| compound | symmetry | case | method | peak thermoelectric power factor per relaxation time at 300 K [×10¹⁰ W/(m K² s)] | peak thermoelectric power factor per relaxation time at 600 K [×10¹⁰ W/(m K² s)] | peak thermoelectric power factor per relaxation time at 900 K [×10¹⁰ W/(m K² s)] |
|---|---|---|---|---|---|---|
| AgTiF5 | Immm | electrons in the conduction band | HSE06 + spin-orbit coupling | 13 | 25 | 34 |